Simulation summary

Crystal	Symmetry	Theory	Result
MgPtNiAl	F-43m, No. 216	PBEsol	cell volume V 218.8 Å³; number of formula units Z 4
KBO2	I-42d	PBEsol	unit cell volume 159.2 Å³; number of formula units Z 4
Mn₆FeCoNi₄	I4/mmm, No. 139	MEAM (force field)	cell volume (24 atoms) 279.7 Å³; volume per atom 11.65 Å³
ScNiRh2B2	Cccm	PBEsol	cell volume V 281.0 Å³; number of formula units Z 4; volume per atom 11.71 Å³
MnRhIr₂	P4/mmm, No. 123	PBE	volume of the conventional unit cell 55.04 Å³; number of atoms in the cell 4; volume per atom 13.76 Å³
Tl₂ZrI₂Cl₄	C2/m, No. 12	r2SCAN+rVV10	cell volume (Z = 2) 569.3 Å³; volume per atom 31.63 Å³
NiPbH₆	R-3m, No. 166	B1WC	unit cell volume (hexagonal axes) 208.4 Å³; number of atoms in the cell 24
LiAlS₂ (lithium aluminum disulfide)	R-3m, No. 166	r2SCAN+rVV10	volume of the unit cell (hexagonal axes) 188.6 Å³; number of formula units Z 3